{"formula": "tetragonal MgRbSb", "sg": "P4/nmm", "xc": "PBEsol", "unit-cell volume [Å³]": 199.2, "number of atoms in the cell": 6, "volume per atom [Å³]": 33.20}
{"formula": "cubic Be16Pd14CoFe", "sg": "Fm-3m", "xc": "r²SCAN", "unit-cell volume (Z = 4) [Å³]": 1379, "volume per atom [Å³]": 10.77}
{"formula": "tetragonal sulfur (S)", "sg": "I4/mmm", "xc": "optPBE-vdW", "unit-cell volume [Å³]": 94.36, "number of atoms in the cell": 4}
{"formula": "Hf2CSn MAX phase", "sg": "P63/mmc", "xc": "PBE", "unit-cell volume [Å³]": 140.4, "number of formula units Z": 2}
{"formula": "monoclinic FeP2O7", "sg": "C2/m", "xc": "r2SCAN+U", "unit-cell volume (40 atoms) [Å³]": 502.8}
{"formula": "BiF3", "sg": "Pnma", "xc": "r2SCAN+rVV10", "unit-cell volume (16 atoms) [Å³]": 211.7}
{"formula": "tetragonal GaMoSb", "sg": "I4mm", "xc": "r²SCAN", "unit-cell volume (Z = 2) [Å³]": 103.2}
{"formula": "rhombohedral Zr2NCl2", "sg": "R-3m", "xc": "r2SCAN+rVV10", "unit-cell volume (hexagonal axes) [Å³]": 268.1, "number of atoms in the cell": 15}
{"formula": "rhombohedral RbCl3", "sg": "R-3m", "xc": "vdW-DF-cx", "unit-cell volume (hexagonal axes, Z = 3) [Å³]": 509.8}
{"formula": "trigonal TiRhSbO6", "sg": "P312", "xc": "r²SCAN", "unit-cell volume [Å³]": 95.22, "number of atoms in the cell": 9, "volume per atom [Å³]": 10.58}
{"formula": "cubic VKCl6", "sg": "F-43m", "xc": "LDA", "unit-cell volume [Å³]": 787.5, "number of atoms in the cell": 32, "volume per atom [Å³]": 24.61}
{"formula": "rhombohedral ZnSnSSe", "sg": "R3m", "xc": "rev-vdW-DF2", "unit-cell volume (hexagonal axes) [Å³]": 313.2, "number of atoms in the cell": 12}
{"formula": "tetragonal Pb2Y", "sg": "I41/amd", "xc": "r²SCAN", "unit-cell volume [Å³]": 682.8, "number of atoms in the cell": 24, "volume per atom [Å³]": 28.45}
{"formula": "2H-silicon carbide", "sg": "P63mc", "xc": "PET-OMAD-S (machine-learned potential)", "unit-cell volume [Å³]": 41.43, "number of atoms in the cell": 4}
{"formula": "tetragonal Pd4MoTi5", "sg": "P4/mmm", "xc": "r²SCAN", "unit-cell volume (10 atoms) [Å³]": 156.8}
{"formula": "Heusler InAg2Li", "xc": "PBE", "unit-cell volume (Z = 4) [Å³]": 293.1}